r2SCAN run on In5N2As2Sb (R3m) finished: average volume per atom = 24.1 Å³/atom
r2SCAN run on LiCaGe (Pnma) finished: λ at the reflectance dip = 530 nm, reflectance at the local minimum of the reflection spectrum = 27 %
HSE12s run on WNi3Zn2 (P4/mmm, #123), (110) surface, 7.5 Å thick film finished: work function Φ = 4.47 eV
HSE06 run on Ca2AgCu4As3 (C222, #21), Te substitutional on As (4-fold site), site fraction 1/9 finished: substitution energy = -0.17 eV
r²SCAN with HSE06 band edges run on Ba2BiTaO6 (C2/m, #12), Pb substitutional on Bi, in the growth regime where the defect forms most readily (remark: The perfect crystal gains by a distortion that a defect or a carrier set off in another calculation, so it is probably unstable at 0 K, and these numbers are for the undistorted form) finished: charge-state -1 formation energy (E_F at the VB maximum) = 1.36 eV
r²SCAN+rVV10 run on C13H8Br2ClN3O2 (P-1) finished: energy spacing of the two uppermost valence bands = 0.01 eV
PBEsol+SOC run on YN2 (Fm-3m, #225) finished: near-Fermi-level density of states (DOS, window half-width ≈ 0.2 eV) = 1.173 states/eV per atom
r2SCAN run on Ba2Cu5F14 (C2/c) (remark: has imaginary modes) finished: most negative vibrational frequency of the lattice = -27 cm^-1, largest phonon frequency in the Brillouin zone = 577 cm^-1, highest zone-center longitudinal optical phonon frequency = 577 cm^-1